First-principles data

At the HSE level, CuMgKO₂ in P2/c shows a calculated min. direct gap of 2.845 eV.
At the r²SCAN level, InZn₄Ca₅ in P4/mmm shows a formation energy per atom of -0.30 eV atom⁻¹.
At the r2SCAN shifted to the HSE06 gap level, Mn₂BaPN in Cmcm shows a real part of the refractive index for E ∥ a at 589 nm of 3.85, a refractive index along the b axis at 589 nm of 3.35 and a c-axis refractive index at 589 nm of 3.61.
According to r2SCAN+SOC, electrons in Al2Te5 in I4/m has a Seebeck coefficient at 900 K and a carrier concentration of 1e+18 cm⁻³ of -673 uV/K, a Seebeck coefficient at 900 K and a carrier concentration of 1e+19 cm⁻³ of -485 uV/K, a Seebeck coefficient at 900 K and a carrier concentration of 1e+20 cm⁻³ of -298 uV/K and a Seebeck coefficient at 900 K and a carrier concentration of 1e+21 cm⁻³ of -140 uV/K.
According to GLLB-SC, ZnCd2HgSe4 in Pmm2 has a harmonic mean of the directional hole effective masses of 0.180 mₑ.
According to r²SCAN, LaCm3O4Cl4 in Amm2 has a calculated fundamental gap including spin–orbit effects of 3.45 eV.
At the r2SCAN+SOC level, C₁₂H₁₆AgBF₄N₄O₂ in P4̄ shows a r2SCAN E_g w/ SOC of 5.20 eV.
At the r²SCAN level, Cs₂Mg(SeO₄)₂·6H₂O Tutton's salt shows a C46 of -0.1 GPa.
According to r2SCAN shifted to the HSE06 gap, RhKO₂ in P6₃/mmc has a long-wavelength limit of the optical refractive index n_∞ of 2.29, an electronic contribution to the dielectric constant of 5.25, a real part of the complex refractive index at 589 nm of 2.39, a static electronic birefringence of 0.338, a Δn(589 nm) of 0.411 and a V_d of 16.
According to r2SCAN+rVV10, NiPTe in Pbcn has an electronic density of states N(E_F) with SO coupling of 0.27 per eV per atom.
At the r²SCAN level, CdBi₂GeO₆ in Pbcn shows a calculated bandgap energy of 2.45 eV.
At the r²SCAN level, the a-Al₂O₃–crystalline MoNb interface, with 7 interfacial O atoms per nm² (remark: a learned potential made the glass; this method failed its lab check) shows an effective gate work function φ_m,eff of 4.683 eV.
According to GGA-PBEsol, GaZnF₅ in Immm (uniaxial [100] strain of -3%) has a conduction-band effective mass of 0.42 mₑ.
According to r²SCAN, hexagonal zinc monoselenide has a calculated nonpolar reference bandgap of 0.87 eV.
According to r²SCAN, the 193Ir Mössbauer spectrum of Sc2IrPtAl4 in Amm2 has an isomer shift at Ir nuclei with respect to a metallic Ir absorber of 1.17 mm/s.
According to rVV10, Tl₃Y₂LaSe₆ in C2/m (remark: doubtful: it includes the strain energy of another functional's geometry) has a formation energy per atom of -1.41 eV atom⁻¹.
According to r²SCAN, Pd₅Ni₂La₅ in C2/m has a La 5d projected DOS at the Fermi level (states/eV per La atom) of 0.84, a La 4f projected DOS at the Fermi level (states/eV per La atom) of 0.075, a Ni 3d projected DOS at the Fermi level (states/eV per Ni atom) of 0.52 and a Pd 4d projected DOS at the Fermi level (states/eV per Pd atom) of 0.15.
At the r2SCAN+rVV10 level, Zn₂Ag₂Ba₃Sb₄ in P3̄m1 (remark: metallic, and in good metals electrons carry most of the heat) shows a Pugh's ductility index (B/G) of 1.89, a longitudinal wave velocity of 3.55 km/s, a sound velocity v_T (shear mode) of 1.98 km/s, a mean sound velocity v_m of 2.20 km/s, a T_D of 211 K and a minimum lattice contribution to the thermal conductivity of 0.43 W m-1 K-1.
According to GGA-PBEsol, beta-platinous iodide in P2₁/c (remark: doubtful: differences from other cells or methods may come from unequal k-meshes, smearings or other settings) has an average ε_∞ of 11.79.
According to r²SCAN, a (022̄1) slab of RhSr₄O₆ in R3̄c (top layer O, then O, Sr₂O (out of Sr₂O₂) and O and, on the other side, top layer O (out of Sr₂O₂), then Sr₂Rh) has a mean specific surface energy of 1.24 J m⁻² and a mean direction-averaged surface stress (tensile positive) of 0.5 N/m.
At the r²SCAN level, CaBaLi₂P₂ in P3̄m1 (T/K = 300) shows a κ_L ∥ a (within one 100 nm grain) of 1.4 W m-1 K-1, a lattice thermal conductivity κ_L of an individual 100 nm crystallite along the b axis of 1.4 W m-1 K-1 and a phonon thermal conductivity in the c direction inside one 100 nm grain of 0.79 W m-1 K-1.
According to r²SCAN, a neutral Ge vacancy in SnGeSi in I-4m2 (30-atom cell, from the pure elements) has a formation energy of 2.48 eV.
At the r²SCAN level, NiFe₃ in Immm shows a R(450 nm) of 51 %, a R(550 nm) of 53 %, a R(633 nm) of 58 % and a R(650 nm) of 60 %.
At the r2SCAN+rVV10 level, DyPoBr in Pmmn (remark: 4f levels left out) shows an energy above the ground-state hull of 31 meV/atom, a ρ_calc of 6.99 g cm⁻³ and an energy of formation including the spin-orbit interaction of -1.586 eV atom⁻¹.
According to r²SCAN, Sn₈AuCuNi₂ in P4/mmm (periodic 1/1 multilayer) has a ρ_calc of 8.399 g cm⁻³, an average nearest-neighbor distance ⟨d_NN⟩ of 2.743 Å, a cell parameter a of 4.502 Å, a unit-cell edge length c of 12.95 Å, a mean separation ⟨d⟩ between gold and its 8 closest neighbors of 2.873 Å and a mean separation ⟨d⟩ between copper and its 8 closest neighbors of 2.763 Å.
At the r2SCAN with HSE06 band edges level, interstitial H in Cu6Zn3Sn3Se4S8 in Cm shows an E(+1/0) - E_VBM of 0.92 eV, an E_CBM - E(+1/0) of 0.01 eV, an E(0/−1) - E_VBM of 0.92 eV and an E_CBM - E(0/−1) of 0.01 eV.
At the r²SCAN level, RhEuSi₃ in I4mm shows a Drude plasma frequency of 3.17 eV, a root mean square (RMS) electron velocity on the Fermi surface of 3.98 ×10⁵ m/s, an electrical resistivity times electron MFP of 20.6 ×10⁻¹⁶ Ω m², a smallest intraband plasma frequency of 2.42 eV, a maximum plasma energy ħω_p of 3.49 eV and a figure of merit ρλ along the optimal transport axis of 17.3 ×10⁻¹⁶ Ω m².
According to LDA, a (112̄0) slab of Zn₂Hg₂S₃Te in P3m1 (10.1 Å thick layer) has a surface ionization energy of 5.17 eV.
According to r²SCAN, the (100) surface of Sr2MgGe2O7 in P-421m (ending in O over Sr) has an O surface-atom displacement along the outward normal, referenced to the slab center of -0.28 Å.
At the r²SCAN level, Zn3PoO6 in R3 shows a B_0 of 160 GPa.
According to r²SCAN, Ti2CoNi9 in P4/mmm has an EFG tensor eigenvalue V_zz for Ti of 0.13 ×10²¹ V/m², a Ti quadrupolar asymmetry parameter η_Q of 0.00, an abs(C_Q) for Ti of 0.749 MHz, a frequency of the uppermost Ti NQR line of 0.160 MHz, an EFG tensor eigenvalue V_zz for Co of -6.00 ×10²¹ V/m² and a Co quadrupolar asymmetry parameter η_Q of 0.00.
At the r2SCAN+rVV10 level, TaC(110) covered by Li(110) shows a work of separation (WoS) of 2.85 J m⁻², a work of adhesion (capped at twice the metal surface energy) of 1.10 J m⁻², a θ_c of 0 ° and an interface spacing of 1.78 Å.